DFT results

Calculations on tetragonal Ga6CuLa (space group P4/mmm) with DFT (r2SCAN) yield a permittivity at 633 nm (ε1) of 0.51 and a permittivity at 633 nm (ε2) of 24.

With DFT (r2SCAN), we obtain for YRuGa3 (space group Pm-3m) a density of 7.62 g/cm³, an energy above competing phases of 11 meV/atom, a cohesive energy of 4.42 eV/atom and a states at Fermi level of 0.34 per eV per atom.

Calculations on hexagonal AlPd2Ca (space group P6_3/mmc) with DFT (r2SCAN) yield an elastic constant (C11) of 138 GPa, an elastic constant (C12) of 65.2 GPa, an elastic constant (C13) of 38.0 GPa, an elastic constant (C33) of 71.1 GPa and an elastic constant (C44) of 30.8 GPa.

With r2SCAN+U and HSE06, we obtain for monoclinic CoMgBaF6 (space group C2/c) a highest polar longitudinal frequency of 529 cm-1.